r2SCAN gives YInGe [Cmcm, #63] a width of the hyperbolic region of 0.00 eV and a ⟨ε$_2$^inter⟩ (800–2500 nm) of 35.
As measured, ZrO2 (P42/nmc) has an electronic permittivity of 4.9 (tetragonal, orientation average). PBE+D3 gives t-zirconium dioxide an ε$_{inf}$ of 5.50.
HSE06 predicts that a defect pair of In incorporated on the Cd sublattice and In incorporated on the Cd sublattice in CdTe (cadmium telluride) has a metastable (1+/2+) double donor level above the valence band of 1.48 eV, a metastable (1+/2+) double donor level below the conduction band of 0.03 eV, a metastable (0/1+) donor level above the valence band of 1.47 eV and a metastable (0/1+) donor level below the conduction band of 0.04 eV.
HSE06 predicts that a Se monovacancy in CuBeGaSe$_3$ [Cm, #8] (2a (0.49, 0, 0.73)) has a (1-/0) acceptor level above the valence band of 1.39 eV, a (1-/0) acceptor level below the conduction band of 0.41 eV, a (2-/1-) double acceptor level above the valence band of 1.69 eV and a (2-/1-) double acceptor level below the conduction band of 0.10 eV.
HSE06 gives Si on O's site in amorphous Ta2O5 (mean over sites) (remark: this method missed its lab check; a learned potential made the glass) a vertical transition level (+1 → +2) relative to the valence band maximum of 2.80 eV, an E$_c$ − E$_{vert}$(+1→+2) of 2.09 eV, a vertical transition level (0 → +1) relative to the valence band maximum of 2.59 eV, an E$_c$ − E$_{vert}$(0→+1) of 2.30 eV, a vertical transition level (-1 → 0) relative to the valence band maximum of 3.53 eV and an E$_c$ − E$_{vert}$(-1→0) of 1.36 eV.
r2SCAN predicts that Ba2ErSbO6 [Fm-3m] (at 300 K) has a 50% quantile of the κ$_L$-weighted phonon frequency distribution of 84 1/cm and a 90% quantile of the κ$_L$-weighted phonon frequency distribution of 186 1/cm.
r²SCAN and r²SCAN+rVV10 gives HgP$_2$ [R3m, #160] (remark: signs depend on the cell's orientation) an electrooptic constant r$_{22}$ of 3.46 pm/V, an electrooptic constant r$_{51}$ of -3.02 pm/V, an electrooptic constant r$_{33}$ of 2.23 pm/V and an electrooptic constant r$_{13}$ of -1.75 pm/V.
r2SCAN predicts that Sc$_2$FeNiC [P4/mmm, #123] has a CIE 1976 lightness of 74, a CIE 1976 a* coordinate of -1, a CIELAB b* (+ yellow, − blue) of 0.00 and a CIELAB chroma C* of 1.
PBEsol+DMFT gives MnF$_2$ (manganese(II) fluoride) [Pbcn, #60] a max. long-lived d moment (PM state) of 4.922 μB and a maximum instantaneous local moment of a d shell of 4.930 μB.
r²SCAN with HSE06 band edges predicts that P incorporated on the S sublattice in cubic sodium sulphide has a ZPL energy for hole capture by the -1 charge state of 2.21 eV, a reorganisation energy λ for hole capture by a centre of charge -1 of 0.56 eV, a ⟨ħω⟩ (h⁺ capture, initial q = -1) of 30 meV, a Huang–Rhys factor S (lower bound, hole capture, q = -1) of 18.6, a classical activation energy for non-radiative capture of a hole by the defect with charge -1 of 1.24 eV and an emission peak energy for radiative hole capture in charge state -1 of 1.66 eV.
HSE06 gives CsLiFe$_2$Br$_8$ [C2/m, #12] a max abs(m) in Fe atomic spheres of 3.93 μB and a max abs(m) in Br atomic spheres of 0.14 μB.
r2SCAN predicts that Al$_4$PAsSb$_2$ [R3m, #160] (sheared by +1.2% between the [1$\bar{1}$00] and [11$\bar{2}$0] axes) has a strain energy per atom of 0.475 meV atom⁻¹ and a σ$_{shear}$ of 0.499 GPa.
r2SCAN predicts that Cs2K4Cu2O5 [C2/m] has a net magnetic moment μ of 0.00 μB per atom.
r2SCAN predicts that Y$_3$Mg$_2$VS$_8$ [R$\bar{3}$m, #166] has a 11 component of the elastic stiffness tensor in Voigt notation of 110 GPa, a 12 component of the elastic stiffness tensor in Voigt notation of 53.2 GPa, a 13 component of the elastic stiffness tensor in Voigt notation of 44.1 GPa, a 33 component of the elastic stiffness tensor in Voigt notation of 113 GPa, a 44 component of the elastic stiffness tensor in Voigt notation of 23.3 GPa and a 14 component of the elastic stiffness tensor in Voigt notation of 6.9 GPa.
HSE06 + spin-orbit coupling predicts that holes in the valence band of InS (indium monosulfide) [Pnnm, #58] has a peak thermoelectric power factor per relaxation time at 300 K of 6.9 ×10¹⁰ W/(m K² s), a peak thermoelectric power factor per relaxation time at 600 K of 19 ×10¹⁰ W/(m K² s) and a peak thermoelectric power factor per relaxation time at 900 K of 33 ×10¹⁰ W/(m K² s).
r2SCAN predicts that Zn$_5$Ge [Cmmm, #65] has a real part of the dielectric constant at a wavelength of 633 nm of -38 and an imaginary part of the dielectric function at 633 nm of 27.
r²SCAN+rVV10 gives AgV$_2$F$_{12}$ [P$\bar{1}$, #2] an E$_{hull}$ of 0.0 meV atom⁻¹, a cohesive energy per atom of 4.21 eV atom⁻¹ and a density of 3.79 g/cm^3.
r2SCAN gives the (10-11) surface of Rb2Pb(SeO4)2 [R-3m] (ending in half a plane of Pb over Rb) a calculated E$_g$(surface) of 4.29 eV.
r²SCAN+U+rVV10 predicts that AuTiF$_6$ [P$\bar{1}$, #2] has an isochoric specific heat capacity (298 K) of 0.465 kJ/(kg K).
r²SCAN+U predicts that GeV$_2$O$_4$F$_2$ [Pnma, #62] has an EFG V$_{zz}$ (Ge) of -2.20 ×10²¹ V/m², an electric field gradient asymmetry η at the germanium nucleus of 0.50, a Ge quadrupolar coupling magnitude of 10.4 MHz, a highest ν$_{NQR}$(Ge) of 1.70 MHz, an EFG V$_{zz}$ (V) of -8.89 ×10²¹ V/m² and an electric field gradient asymmetry η at the vanadium nucleus of 0.38.
r²SCAN with HSE06 band edges gives interstitial Te in Zn8TeSe7 [F-43m] (in the growth that favours it most) a defect formation energy at the valence band maximum (q = +2) of 2.40 eV, a defect formation energy at the valence band maximum (q = +1) of 2.61 eV and a defect formation energy at the valence band maximum (q = -1) of 6.09 eV.
r2SCAN gives Sr3Pd7Zn2 [R-3m] a PDOS(E$_F$) of strontium 4d orbitals per eV per atom of Sr of 0.32, a PDOS(E$_F$) of palladium 4d orbitals per eV per atom of Pd of 0.19 and a PDOS(E$_F$) of zinc 3d orbitals per eV per atom of Zn of 0.008.
OFR2 gives WZrTe4 [Cmm2] a DOS near E$_F$ (about ±0.2 eV) of 0.533 states/eV per atom.
r²SCAN+rVV10 gives a-Ge$_{17}$Se$_{55}$S$_{28}$ (remark: a learned potential made the glass) a harmonic lattice specific heat C$_V$ at 500 K of 0.374 kJ/(kg K) and a harmonic lattice specific heat C$_V$ at 600 K of 0.377 kJ/(kg K).
r2SCAN gives PtCd2In [P4/mmm] a volume per atom of 19.0 Å3/atom.
r2SCAN predicts that BaCu$_9$Ge$_4$ [I4/mcm, #140] has a calculated E$_g$ of 0.00 eV.
r2SCAN gives SrMgSn [P4/nmm, #129] a PDOS(E$_F$) of strontium 4d orbitals per eV per atom of Sr of 0.025, a PDOS(E$_F$) of tin 5s orbitals per eV per atom of Sn of 0.00 and a PDOS(E$_F$) of tin 5p orbitals per eV per atom of Sn of 0.086.
r²SCAN + spin-orbit coupling predicts that Tl$_4$SrU$_3$O$_{12}$ [Im$\bar{3}$m, #229] has a split-off energy Δ$_{so}$ of 0.099 eV, a magnitude of the valence-band spin splitting of 0.00 meV, an α (VB spin splitting) of 0.00 eV Å, a CB spin splitting of 0.00 meV and a spin-splitting strength α in the conduction band of 0.00 eV Å.
r2SCAN predicts that LaYbO3 [Pnma] (at 300 K) has a force from third-order IFCs as % of that from second-order IFCs at classical thermal displacements of 15, a four-phonon scattering as a percentage of all scattering of heat-carrying phonons of 14 and an off-diagonal contribution to lattice thermal conductivity in percent of 15.
r2SCAN predicts that SrPbCdO$_2$Br$_2$ [Cm, #8] (at T = 300 K) has an a-axis lattice thermal conductivity of a single 100 nm grain of 1.2 W/(m K), a κ$_L$ ∥ b (within one 100 nm grain) of 1.5 W/(m K) and an intragranular κ$_{lat}$ along the c axis (grain size 100 nm) of 0.79 W/(m K).
r²SCAN+U gives CsBa$_2$PuO$_6$ [P2$_1$/c, #14] an E$_{hull}$ of 0.0 meV atom⁻¹ and a density of 6.33 g/cm^3.
HSE06 gives a defect pair of As incorporated on the Si sublattice and C incorporated on the O sublattice in alpha-quartz silica [P3$_2$21, #154] (remark: As_Si–C_O(-3) has rearranged away from the named sites; the host may rearrange around As_Si–C_O(-3); As_Si–C_O(-3) may not be converged; As_Si–C_O can rearrange into a lower defect) a metastable (3-/2-) triple acceptor level above the valence band of 6.31 eV and a metastable (3-/2-) triple acceptor level below the conduction band of 1.47 eV.